First-principles data

tetragonal CsNaH2I4 (space group I422)
functional: TPSSh
unit cell volume (16 atoms): 626.0 Å³

tetragonal BeCuAgCl4 (space group I-4)
functional: GGA-PBEsol
cell volume (Z = 2): 307.9 Å³
volume per atom: 21.99 Å³

orthorhombic ZnSnAsP (space group I2_12_12_1)
functional: r²SCAN
unit cell volume: 382.4 Å³
number of formula units Z: 4

tetragonal zirconium titanate (ZrTiO4) (space group I4_1md)
functional: GGA-PBE
unit-cell volume (24 atoms): 285.0 Å³

zinc telluride (ZnTe)
functional: rSCAN
volume of the unit cell: 228.7 Å³
number of atoms in the cell: 8

La2C2N4ClF (space group Pm)
functional: r²SCAN
conventional cell volume (10 atoms): 153.2 Å³

rhombohedral TiMoS3Se (space group R3m)
functional: DFT-LDA
unit-cell volume (hexagonal axes): 320.3 Å³
number of atoms in the cell: 18

rhombohedral InAlAsSb (space group R3m)
functional: PET-MAD-S 1.6 (machine-learned potential)
conventional cell volume (hexagonal axes, 12 atoms): 346.7 Å³

orthorhombic Ta3CP (space group Cmcm)
functional: GGA-PBEsol
volume of the unit cell: 274.5 Å³
number of formula units Z: 4
volume per atom: 13.72 Å³

Pd3PtAg3 (space group R-3)
functional: r²SCAN
unit cell volume (hexagonal axes, 42 atoms): 667.0 Å³

Ga2AlInAs3Sb (space group Cm)
functional: GGA-PBEsol
unit cell volume: 408.5 Å³
number of atoms in the cell: 16

monoclinic PNO2F6 (space group C2/m)
functional: HSE06+D3(BJ)
cell volume V (20 atoms): 248.4 Å³

hexagonal tin carbide (SnC) (space group P-6m2)
functional: GGA-PBE
cell volume (Z = 1): 29.69 Å³

HfVP2 (space group Imm2)
functional: GGA-PBE
cell volume V: 127.3 Å³
number of formula units Z: 2

PdSe2 (space group Pa-3)
functional: GGA-PBEsol
unit cell volume: 232.9 Å³
number of atoms in the cell: 12

monoclinic Sc2Y2Al3N7 (space group Cm)
functional: PET-OMAD-S (machine-learned potential)
unit cell volume: 317.5 Å³
number of formula units Z: 2

PrAlO3 (space group R-3c)
functional: B3LYP
volume of the unit cell (hexagonal axes, 30 atoms): 329.7 Å³

Sc2Ag8Zn (space group C2/m)
functional: r²SCAN
unit-cell volume: 391.8 Å³
number of formula units Z: 2

orthorhombic SrCaTi2O6 (space group Amm2)
functional: revPBE
volume of the conventional unit cell: 247.7 Å³
number of formula units Z: 2
volume per atom: 12.39 Å³

orthorhombic potassium magnesium chloride
functional: r2SCAN+rVV10
volume of the unit cell (Z = 4): 468.2 Å³

CoNi3Te4O4 (space group I4mm)
functional: r²SCAN
remark: doubtful
conventional cell volume (Z = 2): 435.3 Å³

LaLuCu2O5 (space group Cm)
functional: GGA-PBEsol
volume of the unit cell: 229.3 Å³
number of formula units Z: 2
volume per atom: 12.74 Å³

rhombohedral Mg2BiCl (space group R3m)
functional: GGA-PBE
cell volume (hexagonal axes, Z = 3): 333.9 Å³

cubic PtCd2 (space group Fm-3m)
functional: r²SCAN
cell volume V (Z = 4): 259.8 Å³

tetragonal TiNb2Cd (space group P4_2/mmc)
functional: HSE
cell volume: 143.9 Å³
number of atoms in the cell: 8
volume per atom: 17.98 Å³

rhombohedral Au2BiSb2 (space group R-3m)
functional: r2SCAN+rVV10
volume of the conventional unit cell (hexagonal axes, Z = 3): 406.5 Å³
volume per atom: 27.10 Å³

tetragonal K2PbSnBr6 (space group P4/mmm)
functional: r2SCAN+rVV10
cell volume V (Z = 1): 394.9 Å³

CdZnS2 (space group R3m)
functional: Stillinger-Weber (force field)
cell volume (hexagonal axes): 265.9 Å³
number of formula units Z: 3

trigonal YScGaN3 (space group P3m1)
functional: GGA-PBEsol
unit-cell volume: 69.49 Å³
number of atoms in the cell: 6
volume per atom: 11.58 Å³

trigonal SrMg2PAs (space group P3m1)
functional: vdW-DF3-opt1
unit cell volume: 118.4 Å³
number of formula units Z: 1

cubic ZrPt3
functional: DFT-LDA
conventional cell volume: 62.35 Å³
number of formula units Z: 1
volume per atom: 15.59 Å³

orthorhombic Fe3In2B2 (space group Cmmm)
functional: GGA-PBEsol
conventional cell volume: 164.1 Å³
number of atoms in the cell: 14